Computed values

A dilute Sr solute in SrNb$_{15}$C$_{8}$ (Cm) was studied in r²SCAN, where its dopant heat of solution ΔH$_{sol}$ equals 4.59 eV, its dopant solution energy at the solubility limit equals 4.59 eV, its impurity relaxation volume Ω$_{rel}$ equals 8.8 Å^3 and its vacancy–solute binding energy E$_{b}$ equals 1.15 eV.